Within DFT-r2SCAN, tetragonal Sc4Mg (I4/mmm, no. 139) is found to have an energy above hull of 27 meV/atom, a cohesive energy of 3.55 eV/atom, a states at Fermi level of 0.64 per eV per atom, an unenhanced Sommerfeld coefficient of 7.60 mJ/(mol K²) and a density of 2.75 g/cm³.